First-principles data

Al7Ag2Mg3 (space group R-3m); r2SCAN; permittivity at 633 nm (ε1): -25; permittivity at 633 nm (ε2): 34
SnPbPo2 (11-20) surface (space group R-3m), 9.2 Å film; HSE06 (remark: doubtful: it includes the strain energy of another functional's geometry); surface energy: 0.18 J/m²
Y2Ru3Zn (space group R-3m); r²SCAN+SOC; orbital moments (spins along c, Y): -0.001 μB
Ba3Al2Sn2 (space group Immm); r2SCAN; shear modulus: 21.9 GPa; Young's modulus: 53.9 GPa; Poisson ratio: 0.23; density: 4.62 g/cm³; hydrostatic bulk modulus: 33.2 GPa; universal anisotropy index: 0.35
TlCu2O10Se2 (space group C2/m); r2SCAN; plasma frequency: 0.47 eV; rms Fermi velocity: 1.58 ×10⁵ m/s; resistivity times mean free path: 378 ×10⁻¹⁶ Ω m²; lowest plasma frequency: 0.04 eV; highest plasma frequency: 0.80 eV; resistivity times mean free path along best axis: 135 ×10⁻¹⁶ Ω m²
germanium(IV) sulfide (space group Ibam); r²SCAN+rVV10; elastic constant (C44): 4.8 GPa; elastic constant (C55): 0.2 GPa; elastic constant (C66): 11.1 GPa
Au8Zn (space group I4/mmm); r2SCAN; interband ε2 (0.5 eV): 65; interband ε2 (0.75 eV): 21; interband ε2 (1 eV): 11; interband ε2 (1.25 eV): 7.0; interband ε2 (1.5 eV): 4.9; interband ε2 (2 eV): 2.6
LiKS (100) surface (space group P4/nmm), 4.3 Å film; HSE06+BSE; binding energy of the lowest direct exciton: 1.611 eV; energy of the lowest bright exciton: 1.067 eV